Na2LaYSe4 in P2/m
functional: PBEsol
lowest optical phonon at the zone centre (negative if imaginary): 59.24 cm⁻¹
mean electronic relative permittivity: 6.143
long-wavelength refractive index (mean over directions): 2.479

EuTaO4 in P2/c
functional: r2SCAN
bulk modulus: 152 GPa

TiNbSb in I4/mmm
functional: r2SCAN
plasma frequency: 2.58 eV
rms Fermi velocity: 2.91 ×10⁵ m/s
resistivity times mean free path: 23.2 ×10⁻¹⁶ Ω m²
lowest plasma frequency: 1.72 eV
highest plasma frequency: 2.92 eV
resistivity times mean free path along best axis: 18.8 ×10⁻¹⁶ Ω m²

Sc6Ru5Pd in Immm
functional: r2SCAN
interband ε2 (0.5 eV): 62
interband ε2 (0.75 eV): 24
interband ε2 (1 eV): 13
interband ε2 (1.25 eV): 8.9
interband ε2 (1.5 eV): 9.5
interband ε2 (2 eV): 12

BaNp(PO4)2 in C2/c
functional: r2SCAN+U
volume: 13 Å³/atom

Nb2Te9 in P-1
functional: r2SCAN+rVV10
shear modulus: 9.9 GPa
Young's modulus: 25.3 GPa
Poisson ratio: 0.28
density: 6.13 g/cm³
hydrostatic bulk modulus: 16.1 GPa
universal anisotropy index: 2.6

TaNiS3 in P2_1/m
functional: r2SCAN+rVV10
elastic constant (C46): 1.3 GPa

Cs2IrCl6 in Fm-3m, (331) face, terminated by 2 Cl over CsCl, from the bulk band edges
functional: r2SCAN+rVV10
surface electron affinity: 6.0 eV